Simulation summary

Task: estimate the GGA-PBE result for Cs2Cd3Se4 (Ibam).
Answer: unit-cell volume (36 atoms) 1234 Å³ and volume per atom 34.28 Å³

Q: What does r2SCAN+D4 give for phosphoric acid (P21/c)?
A: The unit-cell volume (Z = 4) is 307.5 Å³.

Task: estimate the DFT-LDA result for CuNiRh4S8 (F-43m).
Answer: unit-cell volume 890.5 Å³ and number of formula units Z 4

Task: estimate the PET-OMat-S (machine-learned potential) result for Ba3FeBi2O9 (P-3m1).
Answer: unit-cell volume (15 atoms) 233.2 Å³ and volume per atom 15.55 Å³

Task: estimate the PBE+D3(BJ) result for W2MoReS8 (Pm).
Answer: unit-cell volume 205.6 Å³ and number of formula units Z 1

Q: What does r²SCAN give for Fe3Sn (Pmmn)?
A: The unit-cell volume (8 atoms) is 113.3 Å³.

Q: What does r²SCAN give for W2CuSn (P3)?
A: The unit-cell volume is 1526 Å³ and the number of atoms in the cell is 80.

Task: estimate the SevenNet-0 (machine-learned potential) result for SnTi3C2Se2 (P3m1).
Answer: unit-cell volume (Z = 1) 123.6 Å³

Q: What does PET-OMat-S (machine-learned potential) give for Ru3Pt (Pmm2)?
A: The unit-cell volume (4 atoms) is 56.81 Å³ and the volume per atom is 14.20 Å³.

Q: What does r²SCAN give for LiAgO2 (C2/c)?
A: The unit-cell volume (16 atoms) is 185.6 Å³ and the volume per atom is 11.60 Å³.

Q: What does r²SCAN give for beta-WB (Cmcm)?
A: The unit-cell volume (8 atoms) is 82.80 Å³ and the volume per atom is 10.35 Å³.

Q: What does GGA-PBEsol give for MnCo5Ga6 (Immm)?
A: The unit-cell volume is 278.5 Å³ and the number of formula units Z is 2.